{"formula": "LuCrO4", "sg": "I4122", "xc": "r²SCAN+U", "Lu-site Vzz [×10²¹ V/m²]": 9.05, "asymmetry parameter of the electric field gradient at Lu": 0.36, "absolute value of the nuclear quadrupole coupling constant of lutetium [MHz]": 764, "highest NQR transition frequency for Lu [MHz]": 161, "Cr-site Vzz [×10²¹ V/m²]": 10.7, "asymmetry parameter of the electric field gradient at Cr": 0.52}
{"formula": "Pt6GaSi", "sg": "I-42m", "xc": "r²SCAN", "Ga-site Vzz [×10²¹ V/m²]": -5.44, "asymmetry parameter of the electric field gradient at Ga": 0.00, "absolute value of the nuclear quadrupole coupling constant of gallium [MHz]": 22.5, "highest NQR transition frequency for Ga [MHz]": 11.2, "Si-site Vzz [×10²¹ V/m²]": -3.36, "asymmetry parameter of the electric field gradient at Si": 0.00}
{"formula": "Sr2MnSnSe5", "sg": "Cmc2_1", "xc": "r²SCAN+rVV10", "Mn-site Vzz [×10²¹ V/m²]": 5.18, "asymmetry parameter of the electric field gradient at Mn": 0.69, "absolute value of the nuclear quadrupole coupling constant of manganese [MHz]": 41.3, "highest NQR transition frequency for Mn [MHz]": 11.5, "Sn-site Vzz [×10²¹ V/m²]": -6.28, "asymmetry parameter of the electric field gradient at Sn": 0.26}
{"formula": "TaNb2V", "sg": "P4/mmm", "xc": "r²SCAN", "Ta-site Vzz [×10²¹ V/m²]": -1.47, "asymmetry parameter of the electric field gradient at Ta": 0.00, "absolute value of the nuclear quadrupole coupling constant of tantalum [MHz]": 112, "highest NQR transition frequency for Ta [MHz]": 24.1, "Nb-site Vzz [×10²¹ V/m²]": 0.69, "asymmetry parameter of the electric field gradient at Nb": 0.00}
{"formula": "Sr2LaZn3", "sg": "Cmmm", "xc": "r²SCAN", "La-site Vzz [×10²¹ V/m²]": 3.79, "asymmetry parameter of the electric field gradient at La": 0.01, "absolute value of the nuclear quadrupole coupling constant of lanthanum [MHz]": 18.9, "highest NQR transition frequency for La [MHz]": 4.05}
{"formula": "LiCdPO4", "sg": "Pna2_1", "xc": "r²SCAN", "P-site Vzz [×10²¹ V/m²]": -1.82, "asymmetry parameter of the electric field gradient at P": 0.40}
{"formula": "Zr12Zn3In", "sg": "P4/mmm", "xc": "r²SCAN", "In-site Vzz [×10²¹ V/m²]": 0.80, "asymmetry parameter of the electric field gradient at In": 0.00, "absolute value of the nuclear quadrupole coupling constant of indium [MHz]": 14.9, "highest NQR transition frequency for In [MHz]": 2.49}
{"formula": "Mg3Ir5Si2", "sg": "P4/mbm", "xc": "r²SCAN", "Si-site Vzz [×10²¹ V/m²]": 1.68}
{"formula": "ordered Pd3In0.75Ga0.25", "sg": "P4/mmm", "xc": "r²SCAN", "Ga-site Vzz [×10²¹ V/m²]": -0.39, "asymmetry parameter of the electric field gradient at Ga": 0.00, "absolute value of the nuclear quadrupole coupling constant of gallium [MHz]": 1.62, "highest NQR transition frequency for Ga [MHz]": 0.808}
{"formula": "Ac2BiScS6", "sg": "P21/c", "xc": "r²SCAN+rVV10", "Bi-site Vzz [×10²¹ V/m²]": 9.56, "asymmetry parameter of the electric field gradient at Bi": 0.66, "absolute value of the nuclear quadrupole coupling constant of bismuth [MHz]": 97.5, "highest NQR transition frequency for Bi [MHz]": 15.7, "Sc-site Vzz [×10²¹ V/m²]": 1.51, "asymmetry parameter of the electric field gradient at Sc": 0.33}
{"formula": "Sc5Bi4", "sg": "I4/m", "xc": "r²SCAN+rVV10", "Bi-site Vzz [×10²¹ V/m²]": -13.4, "asymmetry parameter of the electric field gradient at Bi": 0.49, "absolute value of the nuclear quadrupole coupling constant of bismuth [MHz]": 136, "highest NQR transition frequency for Bi [MHz]": 22.3}
{"formula": "Sc2ZrPt", "sg": "Cmcm", "xc": "r²SCAN", "Sc-site Vzz [×10²¹ V/m²]": -2.06, "asymmetry parameter of the electric field gradient at Sc": 0.02, "absolute value of the nuclear quadrupole coupling constant of scandium [MHz]": 10.9, "highest NQR transition frequency for Sc [MHz]": 2.35, "Zr-site Vzz [×10²¹ V/m²]": 8.53, "asymmetry parameter of the electric field gradient at Zr": 0.97}
{"formula": "AcInO2Se", "sg": "P2_1/m", "xc": "r²SCAN", "Se-site Vzz [×10²¹ V/m²]": 22.7, "asymmetry parameter of the electric field gradient at Se": 0.20}
{"formula": "Y8Cu2S", "sg": "C2/m", "xc": "r²SCAN", "Cu-site Vzz [×10²¹ V/m²]": 4.23, "asymmetry parameter of the electric field gradient at Cu": 0.81, "absolute value of the nuclear quadrupole coupling constant of copper [MHz]": 22.5, "highest NQR transition frequency for Cu [MHz]": 12.4, "S-site Vzz [×10²¹ V/m²]": 0.98, "asymmetry parameter of the electric field gradient at S": 0.09}
{"formula": "BaRhCuZn", "sg": "R3m", "xc": "r²SCAN", "Ba-site Vzz [×10²¹ V/m²]": -15.0, "asymmetry parameter of the electric field gradient at Ba": 0.00, "absolute value of the nuclear quadrupole coupling constant of barium [MHz]": 85.5, "highest NQR transition frequency for Ba [MHz]": 42.8, "Rh-site Vzz [×10²¹ V/m²]": 7.57, "asymmetry parameter of the electric field gradient at Rh": 0.00}
{"formula": "C3H16N6O2S3", "sg": "C2/c", "xc": "r²SCAN+rVV10", "O-site Vzz [×10²¹ V/m²]": -13.5, "asymmetry parameter of the electric field gradient at O": 0.82, "absolute value of the nuclear quadrupole coupling constant of oxygen [MHz]": 8.38, "highest NQR transition frequency for O [MHz]": 2.28}
{"formula": "Na2P2S6", "sg": "P2_1/m", "xc": "r²SCAN", "Na-site Vzz [×10²¹ V/m²]": 0.67, "asymmetry parameter of the electric field gradient at Na": 0.25, "absolute value of the nuclear quadrupole coupling constant of sodium [MHz]": 1.69, "highest NQR transition frequency for Na [MHz]": 0.856}
{"formula": "Co2NiRh3", "sg": "Cmmm", "xc": "r²SCAN", "Ni-site Vzz [×10²¹ V/m²]": -0.58, "asymmetry parameter of the electric field gradient at Ni": 0.30, "absolute value of the nuclear quadrupole coupling constant of nickel [MHz]": 2.27, "highest NQR transition frequency for Ni [MHz]": 1.15}
{"formula": "Sr2ScIr4Sn3", "sg": "P-4m2", "xc": "r²SCAN", "Sr-site Vzz [×10²¹ V/m²]": 1.72, "asymmetry parameter of the electric field gradient at Sr": 0.53, "absolute value of the nuclear quadrupole coupling constant of strontium [MHz]": 12.7, "highest NQR transition frequency for Sr [MHz]": 2.06, "Sc-site Vzz [×10²¹ V/m²]": 1.90, "asymmetry parameter of the electric field gradient at Sc": 0.00}
{"formula": "Rb4PaU3S12", "sg": "Im-3m", "xc": "r²SCAN+rVV10", "Rb-site Vzz [×10²¹ V/m²]": 0.173, "asymmetry parameter of the electric field gradient at Rb": 0.00, "absolute value of the nuclear quadrupole coupling constant of rubidium [MHz]": 0.557, "highest NQR transition frequency for Rb [MHz]": 0.279, "Pa-site Vzz [×10²¹ V/m²]": 0.00}
{"formula": "Bi4Au3O12", "sg": "Im-3", "xc": "r²SCAN", "Bi-site Vzz [×10²¹ V/m²]": 8.55, "asymmetry parameter of the electric field gradient at Bi": 0.00, "absolute value of the nuclear quadrupole coupling constant of bismuth [MHz]": 87.2, "highest NQR transition frequency for Bi [MHz]": 14.5, "O-site Vzz [×10²¹ V/m²]": -14.4, "asymmetry parameter of the electric field gradient at O": 0.25}
{"formula": "Hg3GeTe2F6", "sg": "P-3m1", "xc": "r²SCAN+rVV10", "Ge-site Vzz [×10²¹ V/m²]": 0.71, "asymmetry parameter of the electric field gradient at Ge": 0.00, "absolute value of the nuclear quadrupole coupling constant of germanium [MHz]": 3.37, "highest NQR transition frequency for Ge [MHz]": 0.562, "Te-site Vzz [×10²¹ V/m²]": -12.8, "asymmetry parameter of the electric field gradient at Te": 0.00}
{"formula": "C19H10AuClF4NPS", "sg": "P-1", "xc": "r²SCAN+rVV10", "S-site Vzz [×10²¹ V/m²]": 17.2, "asymmetry parameter of the electric field gradient at S": 0.60, "absolute value of the nuclear quadrupole coupling constant of sulfur [MHz]": 28.8, "highest NQR transition frequency for S [MHz]": 15.3, "Cl-site Vzz [×10²¹ V/m²]": 15.5, "asymmetry parameter of the electric field gradient at Cl": 0.06}
{"formula": "Sc12Co5Zn", "sg": "Immm", "xc": "r²SCAN", "Zn-site Vzz [×10²¹ V/m²]": 3.61, "asymmetry parameter of the electric field gradient at Zn": 0.39, "absolute value of the nuclear quadrupole coupling constant of zinc [MHz]": 10.6, "highest NQR transition frequency for Zn [MHz]": 3.10}